Task: estimate the r2SCAN meta-GGA result for ScTaRh2Sb2 [Pmn21].
Answer: computed least direct gap 1.08 eV and computed band gap with spin-orbit coupling 0.75 eV